{"compound": "Co3MnLa2P4", "space_group": "P-4m2", "method": "hybrid DFT (HSE06)", "mean density of states in a window of roughly ±0.2 eV centred on EF [states/eV per atom]": 0.293, "modulus of rigidity (Hill average) [GPa]": 88.08, "modulus of elasticity (Hill average) [GPa]": 219.7, "elastic modulus C11 [GPa]": 281.3, "elastic modulus C12 [GPa]": 94.15, "elastic modulus C13 [GPa]": 98.29}
{"compound": "AgNa2AsSe4", "space_group": "I-4", "method": "r2SCAN+rVV10", "principal EFG component Vzz at the Ag site [×10²¹ V/m²]": 12.8, "η of the EFG at Ag": 0.00, "principal EFG component Vzz at the As site [×10²¹ V/m²]": 0.98, "η of the EFG at As": 0.00, "abs(CQ) for As [MHz]": 7.37, "frequency of the uppermost As NQR line [MHz]": 3.69}
{"compound": "Cd2K2STe2", "space_group": "C2/m", "method": "r2SCAN+D4", "calculated energy gap [eV]": 2.0}
{"compound": "Mo2P3O12", "space_group": "P1", "method": "r2SCAN+U shifted to the HSE06 gap", "n∞": 1.98, "ion-clamped dielectric constant": 3.93, "n at 589 nm": 2.02, "long-wavelength birefringence": 0.122, "birefringence at a wavelength of 589 nm": 0.201, "direct absorption onset at α = 1 μm⁻¹ [eV]": 1.34}